{"compound": "Bi11Sb", "space_group": "Cm", "method": "r²SCAN+rVV10", "formation energy [eV per atom]": 0.0}
{"compound": "Pb4(CO3)Cl6·H2O", "space_group": "P21/m", "system": "neutral hydrogen-site vacancy (V_{H}), H-rich chemical potentials", "method": "r²SCAN+rVV10", "formation energy [eV]": 3.0}
{"compound": "SnPt3S8", "space_group": "C2/m", "system": "-2.4% (100) biaxial strain", "method": "DFT (LDA)", "remark": "doubtful", "hole mass (harmonic mean over directions) [m_e]": 0.652}
{"compound": "Ag3VSeS3", "space_group": "R3m", "system": "holes", "method": "r²SCAN+SOC", "remark": "The undoped crystal's own electrons and holes change the coefficient by 10 μV/K or more up to 10¹⁸ per cm³ at 600 K and up to 10¹⁹ at 900 K, and the second set's often at heavier doping and lower temperature too. Those values hang on the gap, and on giving electrons and holes the same relaxation time. r2SCAN usually makes a gap too narrow. HSE06 gives these bands a gap of 1.67 eV", "Seebeck coefficient at 300 K (doping 1e+18 per cm³) [μV/K]": 562, "Seebeck coefficient at 300 K (doping 1e+19 per cm³) [μV/K]": 366, "Seebeck coefficient at 300 K (doping 1e+20 per cm³) [μV/K]": 189, "Seebeck coefficient at 300 K (doping 1e+21 per cm³) [μV/K]": 70}
{"compound": "SrGe3Se4", "space_group": "Pm", "method": "r²SCAN and r²SCAN+rVV10", "electronic permittivity": 12.2, "ionic permittivity": 13.8, "refractive index": 3.49, "birefringence": 0.662, "reflectance below the gap": 0.308, "electronic polarisability [Å³ per formula unit]": 37.1}
{"compound": "Pm2(CN2)S2", "space_group": "C2/m", "method": "DFT-r2SCAN", "hole mass (at 15° from a) [m_e]": 1.1, "hole mass (along b) [m_e]": 1.7, "hole mass (at 15° from the normal to the ab plane) [m_e]": 2.1}
{"compound": "Fr2Mn3S4", "space_group": "Ibam", "method": "r²SCAN+rVV10 shifted to the HSE06 gap", "refractive index at 589 nm (along a)": 2.26, "refractive index at 589 nm (along b)": 2.26, "refractive index at 589 nm (along c)": 2.15}
{"compound": "Rb2NaSnOF5", "space_group": "I4mm", "method": "DFT-r2SCAN", "distance to the next valence band [eV]": 0.00}
{"compound": "Ti3Ni4As4", "space_group": "I-42m", "method": "DFT-r2SCAN", "distance to the next valence band [eV]": 0.00}
{"compound": "TiFe4Pd", "space_group": "F-43m", "method": "DFT-r2SCAN", "field gradient Vzz (Ti) [×10²¹ V/m²]": 0.00, "field gradient Vzz (Fe) [×10²¹ V/m²]": -5.94, "field gradient's asymmetry (Fe)": 0.00, "field gradient Vzz (Pd) [×10²¹ V/m²]": 0.00}
{"compound": "Sr2Fe2F10·H2O", "space_group": "Cmce", "method": "DFT-HSE06", "calculated least direct gap [eV]": 5.10}
{"compound": "BaMnF5", "space_group": "P212121", "method": "r²SCAN+U", "magnetic moment [μB per atom]": 0.6}
{"compound": "monolayer MoSe2 on Ti(11-20)", "method": "r²SCAN+rVV10", "remark": "the sheet didn't stay whole", "unrelaxed work of separation [J/m²]": 3.62, "spacing [Å]": 1.96, "work function of the contact [eV]": 3.29, "change of vacuum level on adding the sheet [eV]": 1.42}
{"compound": "Ag2MgSiS4", "space_group": "I-4", "method": "DFT-r2SCAN", "strongest infrared line [cm-1]": 497, "strongest infrared line's intensity [km/mol]": 1251, "total infrared intensity [km/mol]": 2832, "highest polar longitudinal frequency [cm-1]": 534}
{"compound": "RbCr5S8", "space_group": "C2/m", "method": "DFT-r2SCAN", "elastic constant (C11) [GPa]": 113, "elastic constant (C12) [GPa]": 34.3, "elastic constant (C13) [GPa]": 37.5, "elastic constant (C22) [GPa]": 152, "elastic constant (C23) [GPa]": 35.8, "elastic constant (C33) [GPa]": 105}
{"compound": "CoPdPt2N", "space_group": "P4/mmm", "method": "HSE12s", "remark": "doubtful: it relaxed to a cell whose proportions differ from the given one's by over 8%", "volume [Å³ per atom]": 14}
{"compound": "Y3Mg3Pt2Ga", "space_group": "P-62m", "method": "DFT-r2SCAN", "bulk modulus [GPa]": 76}
{"compound": "Co3Ga2Ge", "space_group": "Cmmm", "method": "DFT-r2SCAN", "magnetisation [T]": 0.32, "spin polarisation at Fermi level [%]": 24}
{"compound": "Ta2O5", "space_group": "Cm", "system": "O vacancy, site 2a at 0.32 0 0.16", "method": "r²SCAN with HSE06 band edges", "remark": "further charges may be stable", "transition level above valence band (+2/0) [eV]": 3.82, "transition level below conduction band (+2/0) [eV]": 0.82}
{"compound": "film of LiCl(100) on tetragonal GeO2(100)", "method": "r²SCAN+rVV10", "work of separation [J/m²]": 0.198, "shortest distance across [Å]": 2.39, "interface dipole [eV]": 0.143}
{"compound": "Cs2Ce2YS6", "space_group": "C2/m", "method": "r²SCAN+rVV10", "volume [Å³ per atom]": 32}
{"compound": "RhPt3Ge2", "space_group": "Pmc21", "method": "DFT-r2SCAN", "permittivity at 633 nm (ε1)": 1.8, "permittivity at 633 nm (ε2)": 23}
{"compound": "indium(III) telluride", "space_group": "Imm2", "system": "absolute temperature 600 K", "method": "r²SCAN+rVV10", "lattice thermal conductivity [W/(m K)]": 0.75, "isotopically pure lattice thermal conductivity [W/(m K)]": 0.76, "lattice thermal conductivity in 100 nm grains [W/(m K)]": 0.66, "lattice thermal diffusivity [mm²/s]": 0.66, "isochoric heat capacity [MJ/(m³ K)]": 1.14, "heat capacity weighted anharmonic linewidth percent of frequency": 5.2}
{"compound": "LiCd2GaTe4", "space_group": "I-42m", "system": "at 6 GPa", "method": "DFT-HSE06", "volume [Å³ per atom]": 29}